DFT results

the CsCl-type TiIr (111) surface (a half-occupied layer of Ir termination above Ti) was studied in r²SCAN, where its moment within spheres of topmost atoms (Ir) equals 0.00 μB.

Ag2As2Se5 [C2/m] was studied in r2SCAN+rVV10, where its interband ε2 (3 eV) equals 5.7 and its interband ε2 (5 eV) equals 7.2.

Within M11-L, ScRu2As2 [Fmmm] is found to have a density of states within about 0.4 eV of the Fermi level of 0.467 states/eV per atom.

Within r²SCAN, Tb3NiSi2 [Pnma] is found to have a states at the Fermi level of 0.39 per eV per atom.

GaBr2 [R3c] was studied in r2SCAN+rVV10, where its bulk over shear modulus equals 2.97, its longitudinal sound speed equals 2.15 km/s, its transverse sound speed equals 1.04 km/s, its mean sound speed equals 1.16 km/s, its Debye temperature equals 111 K and its minimum lattice thermal conductivity equals 0.24 W/(m K).

Cu12Al13SiO27F [Pm] was studied in r2SCAN+U+rVV10, where its density equals 4.98 g/cm³ and its energy above competing phases equals 46 meV/atom.

Within PET-OMat-S (machine-learned potential), In2Ga3AsSb4 [R3m] is found to have a formation energy of -0.14 eV per atom.

Within HSE06, LiSrAuS2 [P2/c] is found to have a calculated least direct gap of 3.36 eV, a calculated band gap with spin-orbit coupling of 2.90 eV and a calculated least direct gap with spin-orbit coupling of 3.23 eV.